First-principles data

a fit to the RPA's screening (on r2SCAN's bands) run on Cd2Se2SiTe2 [C2] finished: range-separation parameter μ = 1.18 Å⁻¹
a fit to the RPA's screening (on r2SCAN's bands) run on Mo2RuSe4 [P-1] finished: range-separation parameter μ = 1.31 Å⁻¹
a fit to the RPA's screening (on r2SCAN's bands) run on CsNO3 [R3m] finished: range-separation parameter μ = 1.36 Å⁻¹
a fit to the RPA's screening (on r2SCAN's bands) run on GeHg2Se4 [I-4] finished: range-separation parameter μ = 1.20 Å⁻¹
a fit to the RPA's screening (on r2SCAN's bands) run on MoO22Sn2Sr2V4W [P1] finished: range-separation parameter μ = 1.31 Å⁻¹
a fit to the RPA's screening (on r2SCAN's bands) run on Al2BeGeN4 [I-4] finished: range-separation parameter μ = 1.43 Å⁻¹
a fit to the RPA's screening (on r2SCAN's bands) run on Be3LiNaO4 [C2/m] finished: range-separation parameter μ = 1.40 Å⁻¹
a fit to the RPA's screening (on r2SCAN's bands) run on corundum-type Mg4Ta2O9 [P-3c1] finished: range-separation parameter μ = 1.42 Å⁻¹